According to HSE06 hybrid DFT, BiSb3Te6 (Cm) has a calculated single-layer band gap of 1.16 eV.
According to HSE06 hybrid DFT, TaIrTe4 (Cm) has a calculated single-layer band gap of 0.41 eV.